According to LDA, Li₂Pb₂PSb (R3m, #160) has a volume of 25.6 Å³/atom.

At the r2SCAN+U level, La₂CoAlO₆ (R3̄, #148) (at a temperature of 600 K) shows a lattice thermal conductivity (a) of 2.6 W/(m K), a lattice thermal conductivity (b) of 2.6 W/(m K) and a lattice thermal conductivity (c) of 3.2 W/(m K).

According to HSE06+D3, C₆H₆IP (P2₁/m, #11) (uniaxial [010] strain of -1.6%) has a volume of 13.8 Å³/atom.

At the PBEsol level, AlB₅N₆ (P3m1, #156) (P = 9 GPa) shows a lattice constant a of 2.615 Å, a lattice constant c of 13.05 Å, a density of 3.546 g/cm³, a mean distance to the nearest neighbour of 1.564 Å, a shortest distance from B to its first shell of neighbours of 1.515 Å and a longest distance from B to its first shell of neighbours of 1.599 Å.

According to HSE06, a Mo_V center in AgZnVO₄ (I4̄, #82) (remark: further charges may be stable) has a transition level above valence band (+1/0) of 3.03 eV and a transition level below conduction band (+1/0) of 0.74 eV.

At the PBEsol level, ZnRh3 (I4/mmm) shows a resistivity from phonons at 300 K (in the basal plane) of 8.743 μΩ cm, a resistivity from phonons at 300 K (along c) of 20.56 μΩ cm, an electron-phonon coupling constant λ of 0.195 and an electrons' mean free path at 300 K of 11.03 nm.

According to r2SCAN + SOC, electrons in Tl2Sr(SeO4)2 (R-3m) has a highest power factor over relaxation time (with a coefficient of at least 100 microvolt per K, 300 K) of 4.9 ×10¹⁰ W/(m K² s) and a highest power factor over relaxation time (with a coefficient of at least 100 microvolt per K, 600 K) of 15 ×10¹⁰ W/(m K² s).

At the r2SCAN with HSE06 band edges level, an Oᵢ center in La₂Pd₂O₅ (P4₂/m, #84) (remark: further charges may be stable) shows an emission width at 300 K (hole capture at charge -1) of 0.46 eV.

At the PBEsol+DMFT at 600 K with J = 0.72 eV and a fixed double counting level, La₂FeTiAsN₃ (P4/nmm, #129) (j: 0.72, double counting: fixed, bands: pbesol, kelvin: 600) shows a magnetic ions' share of the states at the poorer edge of the gap by DMFT, taken as 0 if there is no gap or a wide band sets it of 0.00 %.

At the r2SCAN+rVV10 level, C12H12Br2CdN2O2 (P-1) shows an energy above hull of 217 meV/atom, a cohesive energy of 4.75 eV/atom and a density of 2.59 g/cm³.

At the PBEsol level, BaB₂HfO₆ (R3̄, #148) shows a static dielectric constant of 14.0.

At the r2SCAN+rVV10 level, Ba₂SrCaSb₂O (Immm, #71) (at a temperature of 300 K) shows a frequency below which heat is carried in 100 nm grains (50%) of 59 cm-1 and a frequency below which heat is carried in 100 nm grains (90%) of 179 cm-1.

At the r2SCAN and r2SCAN+rVV10 level, Al₂GeTe₄ (I4̄, #82) (remark: signs depend on the cell's orientation) shows an electrons' part of the Pockels coefficient (r51) of -0.91 pm/V, an electrons' part of the Pockels coefficient (r41) of 0.17 pm/V, an electrons' part of the Pockels coefficient (r13) of -0.74 pm/V and an electrons' part of the Pockels coefficient (r63) of 0.14 pm/V.

According to HSE06, a substitutionally disordered alloy of Zr₀.₆₂₅Hf₀.₃₇₅SiO₄ (I4₁/amd, #141) has a calculated band gap with spin-orbit coupling of 6.59 eV, a calculated least direct gap of 6.85 eV and a calculated gap bowing of 0.98 eV.

At the r2SCAN level, La₄Pd₃Ag (Pmm2, #25) shows a root mean square Fermi speed of 0.47 ×10⁶ m/s, a coupling weighted logarithmic mean phonon energy of 7.5 meV, a coupling weighted root mean square phonon energy of 9.0 meV, a lambda times mean square phonon energy of 44 meV², a phonon energy below which half of lambda lies of 8.0 meV and a highest phonon energy of 16 meV.

At the r2SCAN level, Ti₄In₂CN (P3̄m1, #164) (remark: metallic, and in good metals electrons carry most of the heat) shows a bulk over shear modulus of 1.41, a longitudinal sound speed of 6.66 km/s, a transverse sound speed of 4.02 km/s, a mean sound speed of 4.45 km/s, a Debye temperature of 541 K and a minimum lattice thermal conductivity of 1.4 W/(m K).